DFT results

| Formula | Space group | System | Functional | Result |
|---|---|---|---|---|
| K2Tl4La2SeS5 | Pm | no spin | r²SCAN+rVV10 | formation energy -1.41 eV per atom |
| Ni$_{3}$Ge$_{2}$ | Cmcm | - | DFT (r2SCAN) | elastic constant (C44) 96.9 GPa; elastic constant (C55) 97.0 GPa; elastic constant (C66) 61.1 GPa |